Computed values

| Formula | Symmetry | System | experiment | Functional | Remark | Result |
|---|---|---|---|---|---|---|
| Mg2MnO4 | Cmmm | at 600 K | - | r2SCAN+U | - | lattice thermal conductivity (a) 7.0 W/(m K); lattice thermal conductivity (b) 6.2 W/(m K); lattice thermal conductivity (c) 18 W/(m K) |
| Cd5TeS4 | R3m | - | - | r2SCAN+SOC | The undoped crystal's own electrons and holes change the coefficient by 10 μV/K or more up to 10¹⁹ per cm³ at 300 K, up to 10¹⁹ at 600 K and up to 10²⁰ at 900 K, and the second set's often at heavier doping and lower temperature too. Those values, of which some even have their sign reversed, hang on the gap, and on giving electrons and holes the same relaxation time. r2SCAN can close a real gap. HSE06 gives these bands a gap of 0.31 eV | undoped Seebeck coefficient (a, 300 K) 15 μV/K; undoped Seebeck coefficient (a, 900 K) -20 μV/K; undoped Seebeck coefficient (c, 300 K) -176 μV/K; undoped Seebeck coefficient (c, 600 K) -186 μV/K; undoped Seebeck coefficient (c, 900 K) -186 μV/K |
| tetragonal AuPtPdSc | I$\bar{4}$m2 | - | - | DFT-r2SCAN | - | field gradient Vzz (Sc) -1.64 ×10²¹ V/m²; field gradient's asymmetry (Sc) 0.00; quadrupole coupling size (Sc) 8.75 MHz; highest NQR line (Sc) 1.87 MHz; field gradient Vzz (Pd) 8.74 ×10²¹ V/m²; field gradient's asymmetry (Pd) 0.00 |
| tetragonal Ni$_{2}$Y$_{5}$Sb | I4/mcm | - | - | DFT-r2SCAN | - | field gradient Vzz (Ni) 2.99 ×10²¹ V/m²; field gradient's asymmetry (Ni) 0.96; quadrupole coupling size (Ni) 11.7 MHz; highest NQR line (Ni) 6.69 MHz; field gradient Vzz (Sb) 0.85 ×10²¹ V/m²; field gradient's asymmetry (Sb) 0.00 |
| monoclinic TcCa$_{2}$K$_{3}$O$_{6}$ | C2/m | - | - | DFT-r2SCAN | - | energy above hull 11 meV/atom; cohesive energy 4.71 eV/atom; density 3.70 g/cm³ |
| TiPdPb | F-43m | - | - | DFT-HSE06 | - | Poisson's ratio (Hill average) 0.346; longitudinal speed of sound in a polycrystal 4.274 km/s; transverse speed of sound in a polycrystal 2.075 km/s; elastic Debye temperature 254.6 K |
| Fe5Ge2 | C2/m | - | - | PBEsol+DMFT at 600 K with a fixed double counting | - | magnetic ions' share of the states at the poorer edge of the gap by DMFT, taken as 0 if there is no gap or a wide band sets it 0.00 % |
| tetragonal PdBaGe$_{3}$ | I4mm | - | - | DFT-r2SCAN | - | phonon energy below which half of the resistivity at 77 K lies 12 meV |
| post-perovskite magnesium metagermanate | - | +2% biaxial strain in the (010) plane, other dimensions held | unstrained MgGeO3 (phase not stated): refractive index 1.759 (at 589 nm, greatest principal value) | DFT-r2SCAN | - | lowest optical phonon at the zone centre (negative if imaginary) 80.39 cm⁻¹; mean electronic relative permittivity 3.740; long-wavelength refractive index (mean over directions) 1.934 |
| Y5Cu4Ag | P4/mmm | - | - | DFT-r2SCAN | - | width of hyperbolic range 0.00 eV; mean interband ε2 from 800 to 2500 nm 30 |
| trigonal TiCaTeO$_{6}$ | P312 | N substituting for O (N$_{\mathrm{O}}$) | - | r2SCAN with HSE06 band edges | - | transition level above valence band (+1/0) 1.35 eV; transition level below conduction band (+1/0) 2.94 eV; transition level above valence band (0/-1) 2.56 eV; transition level below conduction band (0/-1) 1.74 eV |
| tetragonal Ti$_{5}$Si$_{4}$ | P4$_{1}$2$_{1}$2 | at 300 K | - | DFT-r2SCAN | - | frequency below which heat is carried (50%) 90 cm-1; frequency below which heat is carried (90%) 153 cm-1 |
| hexagonal ReMoS$_{4}$ | P$\bar{6}$m2 | - | - | rev-vdW-DF2 | - | net moment 0.05 μB/atom |
| La4IrGe2 | C2/m | - | - | DFT-r2SCAN | - | plasma frequency 2.46 eV; rms Fermi velocity 2.74 ×10⁵ m/s; resistivity times mean free path 24.1 ×10⁻¹⁶ Ω m²; lowest plasma frequency 2.28 eV; highest plasma frequency 2.67 eV; resistivity times mean free path along best axis 20.6 ×10⁻¹⁶ Ω m² |
| monoclinic PaGaSr$_{2}$O$_{6}$ | P2$_{1}$/c | - | - | r2SCAN shifted to the HSE06 gap | - | onset of direct absorption at 1 per μm 5.99 eV; calculated onset above band gap 0.79 eV; onset of direct absorption at 10 per μm 6.20 eV; direct absorption at 589 nm 0.00 per μm; efficiency of an ideal solar cell 0.5 μm thick by direct absorption 0.0 % |
| CaGeTe2 | P4/mmm | - | - | GLLB-SC | - | hole mass (harmonic mean over directions) 0.105 m_e |
| monoclinic hafnium oxide | P2$_{1}$/c | complex of Y substituting for Hf and Sc substituting for Hf (Y$_{\mathrm{Hf}}$–Sc$_{\mathrm{Hf}}$) | - | DFT-HSE06 | shallow levels aren't counted | lowest stable charge -2 e |
| orthorhombic scandium(III) sulfide | Immm | no spin | - | DFT-r2SCAN | - | volume 21.6 Å³/atom |
| Sc3Pd4Sn | P4/mmm | - | - | DFT-r2SCAN | metallic, and in good metals electrons carry most of the heat | bulk over shear modulus 3.87; longitudinal sound speed 4.61 km/s; transverse sound speed 2.02 km/s; mean sound speed 2.28 km/s; Debye temperature 260 K; minimum lattice thermal conductivity 0.71 W/(m K) |
| Ca4Rh7Bi6 | Im-3m | - | - | DFT-r2SCAN | - | field gradient Vzz (Ca) 4.46 ×10²¹ V/m²; field gradient's asymmetry (Ca) 0.00; quadrupole coupling size (Ca) 4.40 MHz; highest NQR line (Ca) 0.943 MHz; field gradient Vzz (Bi) 13.4 ×10²¹ V/m²; field gradient's asymmetry (Bi) 0.00 |
| orthorhombic NpScLiS$_{4}$ | Imma | - | - | DFT-r2SCAN | - | distance to the next valence band of its spin 0.01 eV |
| orthorhombic HfCu$_{2}$Si | Cmcm | - | - | DFT-r2SCAN | - | field gradient Vzz (Cu) -1.23 ×10²¹ V/m²; field gradient's asymmetry (Cu) 0.94; quadrupole coupling size (Cu) 6.54 MHz; highest NQR line (Cu) 3.72 MHz; field gradient Vzz (Hf) -7.62 ×10²¹ V/m²; field gradient's asymmetry (Hf) 0.76 |
| tetragonal RhOsYSi$_{2}$ | I$\bar{4}$m2 | - | - | DFT-HSE06 | - | calculated band gap 0.00 eV |
| hexagonal barium telluride | P6$_{3}$/mmc | missing Te atom (V$_{\mathrm{Te}}$) | - | DFT-HSE06 | further charges may be stable | transition level above valence band (+2/+1) 1.07 eV; transition level below conduction band (+2/+1) 0.94 eV; transition level above valence band (+1/0) 1.89 eV; transition level below conduction band (+1/0) 0.12 eV |
| orthorhombic BiSF | Pnma | - | - | r2SCAN and r2SCAN+rVV10 | - | highest polar longitudinal frequency 335 cm-1 |
| GaSb/In0.8125Ga0.1875As0.875Sb0.125 on GaSb(001) | - | - | - | HSE06+SOC | - | electron barrier from the first layer into the second -0.875 eV; hole barrier from the first layer into the second 0.427 eV; calculated first layer's gap 0.589 eV; calculated second layer's gap 0.141 eV |
| FrGa3I8 | C2/m | - | - | r2SCAN+rVV10 | - | field gradient Vzz (Fr) 15.6 ×10²¹ V/m²; field gradient's asymmetry (Fr) 0.83 |
| Mg2CoRuGe2 | Ibam | - | - | DFT-r2SCAN | - | volume 16.4 Å³/atom |
| trigonal Al$_{3}$Ni$_{5}$ | P3m1 | - | - | AM05+SOC | - | net moment 0.17 μB/atom |
| Wadsley–Roth VNb$_{9}$O$_{25}$ | - | Sn substituting for Nb (Sn$_{\mathrm{Nb}}$) | - | r2SCAN, against HSE06's band edges | - | defect's donor level, below the conduction-band bottom 2.42 eV; defect's acceptor level, above the valence-band top 1.09 eV; defect's deepest level, from the nearer band edge 1.09 eV |
| P63/mmc AuSn(10-10) on P21/c SrNb2O6(101) | - | - | - | r2SCAN+rVV10 | - | shortest distance across 2.25 Å; interface dipole 0.10 eV |
| rhombohedral Al$_{3}$Sc$_{2}$Ge | R$\bar{3}$m | - | - | DFT-r2SCAN | - | resistivity times mean free path along worst axis 28.3 ×10⁻¹⁶ Ω m² |